DFT results

C₉H₁₀EuN₃O₉ [P1̄, #2] was studied in r2SCAN+rVV10, where its hull distance equals 159 meV per atom, its atomization energy per atom equals 5.05 eV/atom and its ρ equals 2.36 g/cm^3.
carobbiite (KF) (-1.6% isotropic strain within the (111) plane) was studied in GGA-PBEsol, where its frequency of the lowest Γ-point optical mode (negative values denote imaginary frequencies) equals 190.0 cm-1.
Pd4CuSb [Cmmm] was studied in r²SCAN, where its Sb 5p orbital occupancy per atom equals 3.2 and its occupied Sb 5p band center relative to the Fermi level equals -5.01 eV.
Within r²SCAN, Al₄GeO₈ [P4₂/nnm, #134] is found to have a lattice thermal conductivity along the most conductive direction at 300 K (BTE, r2SCAN) of 32.80 W/m-K.